crystal & symmetry & case & method & remark & result \\
\hline
oP10-FeB$_{4}$ & - & - & DFT (PBEsol) & - & mean density of states in a window of roughly ±0.2 eV centred on E$_{F}$ 0.370 states/eV per atom \\
YBiV2O8 & I-4m2 & at 600 K & r2SCAN meta-GGA & - & third- to second-order force ratio F$_{3}$/F$_{2}$ in percent at classical thermal displacements 20; 100 × τ$_{4ph}$⁻¹/τ$_{total}$⁻¹ for heat-carrying modes 19; coherences' conductivity κ$_{C}$ as a percentage of total lattice thermal conductivity 30 \\
BaIrIn6 & P4/mmm & - & r2SCAN meta-GGA & - & average volume per atom 26.2 Å³/atom \\
Hf5Cd4Al & P4/mmm & +1.5% biaxial strain in the (001) plane & vdW-DF2 & - & mean density of states in a window of roughly ±0.2 eV centred on E$_{F}$ 0.925 states/eV per atom \\
Sc$_{6}$ZnSe$_{2}$ & P$\bar{6}$2m & - & DFT (PBEsol) & - & average volume per atom 19.5 Å³/atom \\
Ba$_{3}$As$_{2}$P & P$\bar{6}$2m & holes & r2SCAN with spin–orbit coupling & The undoped crystal's own electrons and holes change the coefficient by 10 μV/K or more up to 10¹⁸ per cm³ at 600 K and up to 10²⁰ at 900 K, and the second set's often at heavier doping and lower temperature too. Those values, of which some even have their sign reversed, hang on the gap, and on giving electrons and holes the same relaxation time. r2SCAN usually makes a gap too narrow. HSE06 gives these bands a gap of 0.91 eV & S (900 K, doping 1e+18 cm⁻³) -354 μV/K; S (900 K, doping 1e+19 cm⁻³) -136 μV/K; S (900 K, doping 1e+20 cm⁻³) 366 μV/K; S (900 K, doping 1e+21 cm⁻³) 214 μV/K \\
BaAg$_{3}$Ge & I4mm & - & r2SCAN meta-GGA & metallic, and in good metals electrons carry most of the heat & Pugh's ratio B/G 3.37; longitudinal speed of sound 3.30 km s⁻¹; transverse sound velocity 1.52 km s⁻¹; Debye-averaged speed of sound 1.72 km s⁻¹; T$_{Debye}$ 177 K; minimum lattice thermal conductivity 0.43 W/(m·K) \\
MnNiPdPt & Pmmm & - & r2SCAN with spin–orbit coupling & - & m$_{orb}$(Ni) for M ∥ a 0.041 μ_B \\
HfPt$_{3}$S$_{2}$Se$_{6}$ & Cm & - & HSE06+D3(BJ) & - & calculated maximum gap around the Fermi energy 0.649 eV; calculated energy of the lowest unoccupied state relative to the highest occupied state 0.649 eV \\
scheelite-type ZrSiO$_{4}$ & - & - & r2SCAN meta-GGA & - & in-plane electron effective mass m*$_{ab}$ 5.5 m0; electron effective mass along [001] 17 m0 \\
CaF$_{2}$(110) [Fm$\bar{3}$m]/CaSnO$_{3}$(01$\bar{1}$2) [R$\bar{3}$] & - & - & r2SCAN+rVV10 with HSE06 band edges & - & VBO (CaF$_{2}$ relative to CaSnO$_{3}$) -2.52 eV; CBO (CaF$_{2}$ relative to CaSnO$_{3}$) 2.17 eV \\
LaNiZn$_{4}$ & P$\bar{6}$m2 & - & r2SCAN meta-GGA & - & formation energy from the elements -0.35 eV/atom \\
La6Bi2Sb3Te & C2/m & - & r2SCAN+rVV10 & - & tellurium 5s density of states at the Fermi energy per eV per tellurium atom 0.001; tellurium 5p density of states at the Fermi energy per eV per tellurium atom 0.038 \\
NdTb$_{3}$S$_{6}$ & P2$_{1}$/m & - & r2SCAN meta-GGA & - & formation energy from the elements -2.42 eV/atom \\
AgMg2F5 & Cmmm & - & HSE06 hybrid DFT & - & calculated smallest direct band-gap energy E$_{g}$,dir 4.86 eV; density ρ 4.31 g/cm3; formation energy with respect to competing phases 40 meV per atom \\
MnFeO$_{4}$ & P2/c & - & r2SCAN+U & - & calculated band gap 0.00 eV \\